Formula & Symmetry & Case & Theory & Remark & Result & expt. \\
\hline
BaAs$_{3}$ & C2/m & (001)-plane biaxial strain: +0.8% & r²SCAN & - & frequency of the lowest Γ-point optical mode (negative values denote imaginary frequencies) 44.99 1/cm & - \\
Ni(111)/GeSb$_{2}$Te$_{4}$(0001) junction & - & - & r²SCAN+rVV10 & this method failed a lab check: work of separation & ideal work of separation (W$_{sep}$) 1.53 J/m² & - \\
TaCsB$_{2}$O$_{6}$ & Pmn2$_{1}$ & Ti replacing Ta (Ti$_{\mathrm{Ta}}$), Δμ at the growth limit of lowest defect ΔH$_{f}$ & r²SCAN with HSE06 band edges & further charges may be stable & formation energy with the Fermi level at midgap 0.65 eV & - \\
TiZrO$_{4}$ & P2/c & Ti vacancy (V$_{\mathrm{Ti}}$) & HSE06 & - & (3+/4+) charge transition level above the VBM 1.00 eV; (3+/4+) charge transition level below the CBM 3.75 eV; (4-/0) charge transition level above the VBM 2.20 eV; (4-/0) charge transition level below the CBM 2.54 eV & - \\
PuFr$_{2}$Br$_{6}$ & Fm$\bar{3}$m & - & r²SCAN+U & - & nearest-neighbour Pu–Br distance 2.76 Å; nearest-neighbour Fr–Br distance 3.99 Å & - \\
I4/mmm In(101) on P-3m1 MgBr2(0001) & - & - & r²SCAN+rVV10 & - & shortest film–substrate distance 3.81 Å; interface dipole (ID) 0.310 eV & - \\
cubic HfO$_{2}$(111)/RbN$_{3}$(100) & - & - & r²SCAN+rVV10 with HSE06 band edges & - & valence band step from RbN$_{3}$ to HfO$_{2}$ 0.18 eV; conduction band step from RbN$_{3}$ to HfO$_{2}$ 0.05 eV & - \\
SnZnRb$_{2}$Te$_{4}$ & I$\bar{4}$2m & - & r²SCAN+rVV10 & - & heat of formation -0.78 eV per atom & - \\
Sn6Si3C & R3m & - & PET-MAD-S 1.6 (machine-learned potential) & - & elastic constant C$_{44}$ 23.24 GPa; VRH Poisson's ratio 0.306; calculated Vickers hardness (empirical relation) 3.853 GPa; polycrystalline longitudinal elastic wave velocity v$_{l}$ 4.247 km/s; aggregate shear-wave velocity V$_{S}$ 2.245 km/s; Debye temperature (elastic) 250.6 K & - \\
57GeO$_{2}$·43BaO glass & - & - & r²SCAN+rVV10 & a learned potential made the glass & gravimetric density 4.873 g cm⁻³; E 49.827 GPa; average number of nearest neighbors per cation 5.591; mean bond length ⟨d⟩ 2.364 Å; energy of formation from the elements -2.365 eV per atom & - \\
SnPt & Pnma & - & r²SCAN & - & volumetric mass density 13.28 g cm⁻³; mean nearest-neighbor separation 2.668 Å; a-axis lattice constant 6.112 Å; b-axis length 3.988 Å; lattice parameter c 6.438 Å; average distance from Pt to its 10 nearest neighbors 2.915 Å & SnPt (niggliite, nickeline group, P63/mmc): density 13.18 g/cm³ \\
GaCu$_{2}$ & P$\bar{6}$2m & - & r²SCAN & - & mean atomic volume 12.6 Å³/atom & - \\
W$_{3}$Nb & P4/mmm & - & r²SCAN & - & color coordinate L* 79; redness (a*) 2; CIELAB b* (+ yellow, − blue) 2; CIE 1976 a,b chroma 3 & - \\
Cu2Ga2STe3 & C2 & +1% biaxial strain in the (001) plane & PET-MAD-S 1.6 (machine-learned potential) & - & frequency of the lowest Γ-point optical mode (negative values denote imaginary frequencies) 61.67 1/cm & - \\
Bi$_{2}$In$_{2}$Cs & I4/mmm & - & r²SCAN+rVV10 & - & occupied Bi 6s band center relative to the Fermi level -10.99 eV; bismuth 6p occupation number per atom 3.5; occupied Bi 6p band center relative to the Fermi level -2.65 eV & - \\
InP(110)/Gd$_{3}$Ga$_{5}$O$_{12}$(110) & - & - & r²SCAN+rVV10 with HSE06 band edges & 4f levels left out & valence band step from Gd$_{3}$Ga$_{5}$O$_{12}$ to InP 2.22 eV; conduction band step from Gd$_{3}$Ga$_{5}$O$_{12}$ to InP -1.59 eV & - \\
Ti$_{3}$Si$_{5}$C$_{8}$ & P3m1 & P replacing C (P$_{\mathrm{C}}$) (site 2 of 8), dopant: P, 3.12% & HSE06 & - & calculated largest gap near E$_{F}$ 1.406 eV; calculated E$_{LUMO}$ − E$_{HOMO}$ 0.000 eV & - \\
(001)-oriented Al$_{7}$ZnSc$_{3}$Ge surface & P$\bar{1}$ & - & r²SCAN & - & E$_{surf}$ 1.21 J/m² & - \\
MgSiF$_{6}$ & Fm$\bar{3}$m & - & optB88-vdW & - & heat of formation -3.40 eV per atom & - \\
ScPaMoO6 & P-31c & - & r²SCAN & - & density of states at the Fermi energy including spin-orbit interaction 0.03 per eV per atom & - \\
PtCoF$_{6}$ & P$\bar{3}$1c & at T = 600 K & r²SCAN+U & - & size of cubic forces relative to harmonic forces in per cent for classical thermal motion 24; percentage contribution of four-phonon processes to the scattering of heat-carrying phonons 15; wave-like tunneling share of κ$_{L}$ in percent 16 & - \\
EuCo2As2 & I4/mmm & Mn at infinite dilution & r²SCAN & it replaces Co; with a chemical potential of -0.12 eV for the replaced atom & E$_{sol}$ relative to the pure solute element -0.17 eV & - \\
Al$_{7}$Ag$_{2}$LaCa$_{2}$ & R$\bar{3}$m & - & r²SCAN & - & reflectivity at 450 nm 55 %; reflectivity at 550 nm 60 %; reflectivity at 633 nm 59 %; reflectivity at 650 nm 59 % & - \\
FeIn$_{8}$P$_{7}$F$_{48}$ & P1 & - & HSE06 & - & calculated bandgap 3.07 eV & - \\